* KLa₄Zn₂GeAsO₅ (P2₁/m): r2SCAN meta-GGA unit cell volume 549.9 Å³, number of formula units Z 2
* Ca2BiBr (R-3m): PET-OMat-S (machine-learned potential) unit cell volume (hexagonal axes, Z = 3) 405.3 Å³
* Hf2ZrCo (Cmc21): PET-MAD-S 1.6 (machine-learned potential) unit cell volume (16 atoms) 309.9 Å³
* Li₂PbSi (lithium lead silicide) (F4̄3m): PET-OMAD-S (machine-learned potential) unit cell volume (16 atoms) 324.1 Å³
* pyrite-type ruthenium disulfide (Pa3̄): r2SCAN meta-GGA unit cell volume (12 atoms) 178.7 Å³, volume per atom 14.89 Å³
* Cu₇Ti₁₀S₂₀ (copper titanium sulfide) (Cm): r2SCAN meta-GGA unit cell volume (Z = 2) 1292 Å³
* LiPbCrO4 (Imma): r2SCAN+U unit cell volume (Z = 4) 341.9 Å³, volume per atom 12.21 Å³
* Cu₅Au₃Te (copper gold telluride) (Cmcm): r2SCAN meta-GGA unit cell volume (36 atoms) 586.4 Å³
* Co₂Ir intermetallic (P3̄m1): r2SCAN meta-GGA unit cell volume (6 atoms) 74.04 Å³, volume per atom 12.34 Å³
* AlBNSb (P6̄m2): vdW-DF-cx unit cell volume (4 atoms) 66.03 Å³, volume per atom 16.51 Å³
* vanadium tetraphosphide (VP₄) (C2/m): r2SCAN meta-GGA unit cell volume (Z = 2) 159.8 Å³, volume per atom 15.98 Å³
* Ba₃Rh₂Sn₂ intermetallic (Pbcm): r2SCAN meta-GGA unit cell volume (Z = 4) 841.1 Å³
* SbGa₂Al₃As₆ (P3m1): SOGGA unit cell volume 288.8 Å³, number of atoms in the cell 12
* HfTi2Ni4Sb4 (Ama2): r2SCAN meta-GGA unit cell volume (Z = 4) 825.9 Å³
* ThTeSe₄ (Cmc2₁): optB86b-vdW unit cell volume 762.7 Å³, number of formula units Z 4
* KSmSe2 (R-3m): MACE-MPA-0 (machine-learned potential) unit cell volume (hexagonal axes, 12 atoms) 372.7 Å³
* lanthanum borate (LaBO₃) (C2/c): r2SCAN meta-GGA unit cell volume (60 atoms) 756.0 Å³
* Ru₂IrNi₂Al₅ intermetallic (P4mm): DFT (PBEsol) unit cell volume (10 atoms) 126.7 Å³
* Sc4RuTe (P21/m): r2SCAN meta-GGA unit cell volume 265.1 Å³, number of atoms in the cell 12, volume per atom 22.09 Å³
* Ti₂NbFe intermetallic (Cmmm): r2SCAN meta-GGA unit cell volume (Z = 2) 121.2 Å³
* Cu2Se3 (P3m1): r2SCAN+rVV10 unit cell volume 100.2 Å³, number of formula units Z 1
* CaSi₂B₂O₈ (Pnma): B3LYP unit cell volume 559.0 Å³, number of atoms in the cell 52
* Ta₂NiSe₄S₂ (C2/m): r2SCAN+rVV10 unit cell volume 372.4 Å³, number of atoms in the cell 18, volume per atom 20.69 Å³
* ScCuOS (P4/nmm): DFT (PBEsol) unit cell volume 105.5 Å³, number of atoms in the cell 8, volume per atom 13.18 Å³